Crystal  Symmetry  Method  Result
NdTa26C27  Fm-3m  r2SCAN  volume of the conventional unit cell 2445 Å³; number of formula units Z 4
Mg2PdO4  P1, no. 1  r2SCAN  volume of the conventional unit cell (28 atoms) 305.2 Å³